First-principles data

compound  space group  method  result
LiCu4Zn4  I4/mmm  HSE06  unit cell volume 236.4 Å³; number of atoms in the cell 18; volume per atom 13.13 Å³
monoclinic BaSiTe3  C2/m  r²SCAN  volume of the conventional unit cell (20 atoms) 733.3 Å³